1. Ga3AsTe2Se (Cm): r2SCAN+rVV10 bulk modulus 44 GPa
2. Nb₅Ni (#65): MACE-MPA-0 (machine-learned potential) bulk modulus 184 GPa
3. HgSiSb₂ (#122): r2SCAN+rVV10 bulk modulus 54 GPa
4. YNi3Ga4 (P4/mmm): DFT-r2SCAN bulk modulus 121 GPa
5. Sc₂NiPtSb₂ (#6): DFT-r2SCAN bulk modulus 117 GPa
6. Y4AsSb3 (Cmmm): MACE-MPA-0 (machine-learned potential) bulk modulus 61 GPa
7. GeO₂ (#119): DFT-r2SCAN bulk modulus 28 GPa; vs observed: GeO2 (tetragonal, P42/mnm): bulk modulus = 259 GPa
8. YRhGa₃Ge (#63): DFT-r2SCAN bulk modulus 104 GPa
9. ZrTa₂Rh₉ (#164): DFT-PBEsol bulk modulus 274 GPa
10. ZrSi (Fm-3m): PET-OMAD-S (machine-learned potential) bulk modulus 118 GPa
11. Ca2ThTe4 (Cmmm): SevenNet-0 (machine-learned potential) bulk modulus 25 GPa
12. Li₃Sr₄CuAs₄ (#194): r2SCAN+rVV10 bulk modulus 49 GPa